DFT results

## trigonal H1 Ni2 (P-3m1)
PBEsol+DMFT results
coefficient of the T-linear term in the electronic heat capacity: 17.661 mJ/(mol K²)